First-principles data

MnSnO3 in R3c, no. 161 by PBEsol, harmonic → PBEsol vibrational entropy S_vib at 298 K 106.5 J/(mol K), lowest phonon frequency at cell-doubling q-points (PBEsol, negative if imaginary) 85 cm^-1, highest zone-centre vibrational frequency in PBEsol neglecting LO–TO splitting 620 cm^-1, centroid of the PBEsol phonon density of states 309 cm^-1, E_ZPE from PBEsol phonons 57.4 meV per atom, ratio of upper to lower edge frequency of the lowest phonon band gap (PBEsol, 1 if no gap) 1.1
PrAuSb2 in P4/nmm, no. 129 by PBEsol, harmonic → PBEsol vibrational entropy S_vib at 298 K 186.4 J/(mol K), lowest phonon frequency at cell-doubling q-points (PBEsol, negative if imaginary) 26 cm^-1, highest zone-centre vibrational frequency in PBEsol neglecting LO–TO splitting 158 cm^-1, centroid of the PBEsol phonon density of states 96 cm^-1, E_ZPE from PBEsol phonons 17.9 meV per atom, ratio of upper to lower edge frequency of the lowest phonon band gap (PBEsol, 1 if no gap) 1
LiCe2HO3 in Immm, no. 71 by PBEsol, harmonic → PBEsol vibrational entropy S_vib at 298 K 140.0 J/(mol K), lowest phonon frequency at cell-doubling q-points (PBEsol, negative if imaginary) 79 cm^-1, highest zone-centre vibrational frequency in PBEsol neglecting LO–TO splitting 1461 cm^-1, centroid of the PBEsol phonon density of states 395 cm^-1, E_ZPE from PBEsol phonons 73.4 meV per atom, ratio of upper to lower edge frequency of the lowest phonon band gap (PBEsol, 1 if no gap) 1.14
HoAuPb in F-43m by PBEsol, harmonic → PBEsol vibrational entropy S_vib at 298 K 138.0 J/(mol K), lowest phonon frequency at cell-doubling q-points (PBEsol, negative if imaginary) 50 cm^-1, highest zone-centre vibrational frequency in PBEsol neglecting LO–TO splitting 126 cm^-1, centroid of the PBEsol phonon density of states 96 cm^-1, E_ZPE from PBEsol phonons 17.9 meV per atom, ratio of upper to lower edge frequency of the lowest phonon band gap (PBEsol, 1 if no gap) 1
TbCo2B2 in I4/mmm, no. 139 by PBEsol, harmonic → PBEsol vibrational entropy S_vib at 298 K 101.5 J/(mol K), lowest phonon frequency at cell-doubling q-points (PBEsol, negative if imaginary) 95 cm^-1, highest zone-centre vibrational frequency in PBEsol neglecting LO–TO splitting 611 cm^-1, centroid of the PBEsol phonon density of states 343 cm^-1, E_ZPE from PBEsol phonons 63.8 meV per atom, ratio of upper to lower edge frequency of the lowest phonon band gap (PBEsol, 1 if no gap) 1.27
Li4NpO5 in I4/m, no. 87 by PBEsol, harmonic → PBEsol vibrational entropy S_vib at 298 K 190 J/(mol K), lowest phonon frequency at cell-doubling q-points (PBEsol, negative if imaginary) 75 cm^-1, highest zone-centre vibrational frequency in PBEsol neglecting LO–TO splitting 695 cm^-1, centroid of the PBEsol phonon density of states 336 cm^-1, E_ZPE from PBEsol phonons 62.5 meV per atom, ratio of upper to lower edge frequency of the lowest phonon band gap (PBEsol, 1 if no gap) 1.05
TaNbSn in I4mm by PBEsol, harmonic → PBEsol vibrational entropy S_vib at 298 K 104.4 J/(mol K), lowest phonon frequency at cell-doubling q-points (PBEsol, negative if imaginary) 86 cm^-1, highest zone-centre vibrational frequency in PBEsol neglecting LO–TO splitting 215 cm^-1, centroid of the PBEsol phonon density of states 151 cm^-1, E_ZPE from PBEsol phonons 28.2 meV per atom, ratio of upper to lower edge frequency of the lowest phonon band gap (PBEsol, 1 if no gap) 1
Yb2O2(CN2) in P-3m1, no. 164 by PBEsol, harmonic → PBEsol vibrational entropy S_vib at 298 K 150.5 J/(mol K), lowest phonon frequency at cell-doubling q-points (PBEsol, negative if imaginary) 15 cm^-1, highest zone-centre vibrational frequency in PBEsol neglecting LO–TO splitting 2033 cm^-1, centroid of the PBEsol phonon density of states 424 cm^-1, E_ZPE from PBEsol phonons 78.9 meV per atom, ratio of upper to lower edge frequency of the lowest phonon band gap (PBEsol, 1 if no gap) 1.05
TmAu2 in I4/mmm, no. 139 by PBEsol, harmonic → PBEsol vibrational entropy S_vib at 298 K 141.3 J/(mol K), lowest phonon frequency at cell-doubling q-points (PBEsol, negative if imaginary) 36 cm^-1, highest zone-centre vibrational frequency in PBEsol neglecting LO–TO splitting 134 cm^-1, centroid of the PBEsol phonon density of states 92 cm^-1, E_ZPE from PBEsol phonons 17.1 meV per atom, ratio of upper to lower edge frequency of the lowest phonon band gap (PBEsol, 1 if no gap) 1
RaZnPF in P4/nmm, no. 129 by PBEsol, harmonic → PBEsol vibrational entropy S_vib at 298 K 141.2 J/(mol K), lowest phonon frequency at cell-doubling q-points (PBEsol, negative if imaginary) 35 cm^-1, highest zone-centre vibrational frequency in PBEsol neglecting LO–TO splitting 309 cm^-1, centroid of the PBEsol phonon density of states 164 cm^-1, E_ZPE from PBEsol phonons 30.4 meV per atom, ratio of upper to lower edge frequency of the lowest phonon band gap (PBEsol, 1 if no gap) 1.17
K2LiCrF6 in Fm-3m, no. 225 by PBEsol, harmonic → PBEsol vibrational entropy S_vib at 298 K 259 J/(mol K), lowest phonon frequency at cell-doubling q-points (PBEsol, negative if imaginary) 74 cm^-1, highest zone-centre vibrational frequency in PBEsol neglecting LO–TO splitting 538 cm^-1, centroid of the PBEsol phonon density of states 253 cm^-1, E_ZPE from PBEsol phonons 47.0 meV per atom, ratio of upper to lower edge frequency of the lowest phonon band gap (PBEsol, 1 if no gap) 1.08
SmRuGe in Pnma, no. 62 by PBEsol, harmonic → PBEsol vibrational entropy S_vib at 298 K 108.6 J/(mol K), lowest phonon frequency at cell-doubling q-points (PBEsol, negative if imaginary) 53 cm^-1, highest zone-centre vibrational frequency in PBEsol neglecting LO–TO splitting 235 cm^-1, centroid of the PBEsol phonon density of states 145 cm^-1, E_ZPE from PBEsol phonons 26.9 meV per atom, ratio of upper to lower edge frequency of the lowest phonon band gap (PBEsol, 1 if no gap) 1.04